Calculated properties

According to r²SCAN, a film of Ti3Pt on AlGaSb2(001) has a γ_int of 0.56 J/m2.
According to r2SCAN with HSE06 band edges, Si on Sb's site in LaPdSbO6 (P312) (in equilibrium with the phases into which the crystal would decompose) (remark: further charges may be stable) has a formation energy with the Fermi level at midgap of 1.84 eV.
According to r2SCAN+rVV10, Cs2Cd2SnTe4 (C2/m) has a mean Cs Bader volume of 40.0 Å3, a mean Cd Bader volume of 22.7 Å3, a mean Sn Bader volume of 26.0 Å3 and a mean Te Bader volume of 46.3 Å3.
At the r²SCAN level, Zr4RhPd (P4/mcc) shows a palladium electric field gradient (Vzz) of -4.98 ×10²¹ V/m², an EFG asymmetry (Pd) of 0.00, a Pd quadrupolar coupling constant CQ (absolute value) of 79.5 MHz and a highest zero-field quadrupole resonance frequency of the Pd nuclei of 23.9 MHz.